Interstitial N in amorphous GeO2 (mean over sites) was studied in hybrid DFT (HSE06) (remark: this method failed its lab check; a learned potential made the glass), where its effective U for charge state 0 equals 1.49 eV and its effective U for charge state -1 equals 1.57 eV.

The (101) surface plane of BaZnBi2 (I4/mmm, #139) (top layer half a plane of Bi, then Bi and Zn) was studied in r2SCAN+rVV10, where its specific surface energy equals 0.58 J/m^2.

Ba2MgIn2 (C2/m, #12) was studied in DFT (r2SCAN), where its reflectivity for light of wavelength 450 nm equals 50 %, its reflectivity for light of wavelength 550 nm equals 51 %, its reflectivity for light of wavelength 633 nm equals 48 % and its reflectivity for light of wavelength 650 nm equals 48 %.

Electrons in KAlP4O12 (C2/m) was studied in r2SCAN + spin-orbit coupling, where its thermoelectric power at 600 K and a carrier density of 1e+18 cm⁻³ equals -508 μV/K, its thermoelectric power at 600 K and a carrier density of 1e+19 cm⁻³ equals -312 μV/K and its thermoelectric power at 600 K and a carrier density of 1e+20 cm⁻³ equals -136 μV/K.